monoclinic HgNbI6 (space group C2/m, monoclinic)
functional: r2SCAN+rVV10
principal component of the electric field gradient at the niobium site: 5.16 ×10²¹ V/m²
EFG asymmetry (Nb): 0.13
modulus of the niobium nuclear quadrupole coupling e²Qq/h: 39.9 MHz
highest NQR transition frequency for Nb: 6.64 MHz